At the r²SCAN level, interstitial N in CaGd4O7 (space group P-1) shows a change in total magnetization of the cell upon insertion of one N atom of -1 Bohr magnetons.